Na3HgF6 [R3] was studied in r2SCAN, where its lowest optical-branch frequency at the BZ center (negative for an imaginary mode) equals 12.22 cm^-1.
CrN [P-62m] was studied in SevenNet-0 (machine-learned potential), where its lowest optical-branch frequency at the BZ center (negative for an imaginary mode) equals 80.66 cm^-1.
Within MACE-MPA-0 (machine-learned potential), LaCuOS [P4/nmm] is found to have a lowest optical-branch frequency at the BZ center (negative for an imaginary mode) of 49.54 cm^-1.
Within PBEsol, RbBrF2 [R-3m] (biaxially strained by -0.75% in the (0001) plane) is found to have a lowest optical-branch frequency at the BZ center (negative for an imaginary mode) of 66.90 cm^-1, a direction-averaged optical dielectric constant of 2.181, an orientationally averaged refractive index in the long-wavelength limit of 1.477 and a linear birefringence (e-ray index minus o-ray index) of 0.200.
TiTeH2 [R-3m] (on the lattice of HfTeH2) was studied in r²SCAN+rVV10, where its lowest optical-branch frequency at the BZ center (negative for an imaginary mode) equals -177.6 cm^-1.
Within PBEsol+D3, SrMgO2 [P3121] is found to have a lowest optical-branch frequency at the BZ center (negative for an imaginary mode) of 42.22 cm^-1.
Within PBEsol, MoNi [Pmma] (+6.75% shear strain between [001] and [100]) is found to have a lowest optical-branch frequency at the BZ center (negative for an imaginary mode) of 69.31 cm^-1.
NaInTe2 [I4/mcm] was studied in r2SCAN, where its lowest optical-branch frequency at the BZ center (negative for an imaginary mode) equals 34.74 cm^-1.
PtGe3S4Se2Te2 [P1] was studied in PET-OMat-S+D3(BJ) (machine-learned potential), where its lowest optical-branch frequency at the BZ center (negative for an imaginary mode) equals 62.05 cm^-1.
In2CoNiSb2 [R3m] was studied in PET-OMat-S (machine-learned potential), where its lowest optical-branch frequency at the BZ center (negative for an imaginary mode) equals 75.41 cm^-1.
CaZnAsF [P4/nmm] was studied in PBEsol (remark: doubtful), where its lowest optical-branch frequency at the BZ center (negative for an imaginary mode) equals 81.99 cm^-1, its direction-averaged optical dielectric constant equals 9.110 and its orientationally averaged refractive index in the long-wavelength limit equals 3.018.
BiAlTe3 [P2_1/m] was studied in PET-OMAD-S (machine-learned potential), where its lowest optical-branch frequency at the BZ center (negative for an imaginary mode) equals 39.57 cm^-1, its direction-averaged lattice contribution to the thermal conductivity at 300 K equals 1.031 W/m·K and its orientation-averaged phonon thermal conductivity at 300 K for isotopically pure material equals 1.035 W/m·K.
Within HSE06, Ni2AuCu [Cmmm] (remark: doubtful) is found to have a lowest optical-branch frequency at the BZ center (negative for an imaginary mode) of 80.43 cm^-1.
Within MACE-MPA-0+D3(BJ) (machine-learned potential), C14H8ClNO2 [P2_12_12_1] (at a pressure of 1.5 GPa) (remark: doubtful: it relaxed to a cell whose proportions differ from the given one's by over 8%) is found to have a lowest optical-branch frequency at the BZ center (negative for an imaginary mode) of 18.74 cm^-1.
YTa4Mn5 [P4/mmm] was studied in PET-OMat-S (machine-learned potential), where its lowest optical-branch frequency at the BZ center (negative for an imaginary mode) equals 43.12 cm^-1.
YZr2Ni2 [I4/mmm] was studied in HSE06, where its lowest optical-branch frequency at the BZ center (negative for an imaginary mode) equals 111.6 cm^-1.
Hf5GaN4 [I4/m] (at a pressure of 6 GPa) was studied in r2SCAN, where its lowest optical-branch frequency at the BZ center (negative for an imaginary mode) equals 88.64 cm^-1.
Y2FeZnC [P4/mmm] (+3.6% uniaxial deformation along [110]) was studied in AM05, where its lowest optical-branch frequency at the BZ center (negative for an imaginary mode) equals -43.15 cm^-1.
As measured, CuInTe2 (I-42d) has a thermal conductivity of 4.9 W/(m K) (chalcopyrite, 300 K). Within r2SCAN, chalcopyrite CuInTe2 is found to have a lowest optical-branch frequency at the BZ center (negative for an imaginary mode) of 51.28 cm^-1, a direction-averaged lattice contribution to the thermal conductivity at 300 K of 7.874 W/m·K, a κ_lat ⊥ c at 300 K of 7.913 W/m·K and an orientation-averaged phonon thermal conductivity at 300 K for isotopically pure material of 7.973 W/m·K.
Within PET-OMAD-S (machine-learned potential), ordered Mg1.5Cd0.5Cu [P4/mmm] is found to have a lowest optical-branch frequency at the BZ center (negative for an imaginary mode) of 77.94 cm^-1.
Within HSE06, Mg2PbGeAs4 [I-4] is found to have a lowest optical-branch frequency at the BZ center (negative for an imaginary mode) of 61.12 cm^-1.
Within SevenNet-l3i5 (machine-learned potential), Sc6O [P-31m] is found to have a lowest optical-branch frequency at the BZ center (negative for an imaginary mode) of 123.0 cm^-1.
B4P2AsSb [R3m] was studied in PBEsol, where its lowest optical-branch frequency at the BZ center (negative for an imaginary mode) equals 95.48 cm^-1.
PdSnSb [F-43m] was studied in N12, where its lowest optical-branch frequency at the BZ center (negative for an imaginary mode) equals 117.2 cm^-1.
ErPtP [F-43m] was studied in r2SCAN (remark: doubtful: the run may have ended in a false, metastable or unconverged electronic or spin state), where its lowest optical-branch frequency at the BZ center (negative for an imaginary mode) equals -102.2 cm^-1.
Within PBEsol, MnCo3Ga4 [P4/mmm] (+1% uniaxial strain along [001]) is found to have a lowest optical-branch frequency at the BZ center (negative for an imaginary mode) of 90.90 cm^-1.
Ti3Ag [P4/mmm] was studied in HSE06, where its lowest optical-branch frequency at the BZ center (negative for an imaginary mode) equals 112.4 cm^-1.
Ta8Al [I4/mmm] (biaxially strained by -0.5% in the (001) plane) was studied in EAM (force field), where its lowest optical-branch frequency at the BZ center (negative for an imaginary mode) equals 63.84 cm^-1.
MgCu2ZnGa2 [P-3m1] was studied in PBEsol, where its lowest optical-branch frequency at the BZ center (negative for an imaginary mode) equals 64.20 cm^-1.
Within r²SCAN+D3(BJ), Hf2SnS4TeSe [Cm] is found to have a lowest optical-branch frequency at the BZ center (negative for an imaginary mode) of 45.62 cm^-1.
Within WC, Li2ZrO3 [Cmmm] is found to have a lowest optical-branch frequency at the BZ center (negative for an imaginary mode) of 228.2 cm^-1.
InGa5P3Sb3 [P3m1] was studied in r2SCAN, where its lowest optical-branch frequency at the BZ center (negative for an imaginary mode) equals 29.09 cm^-1.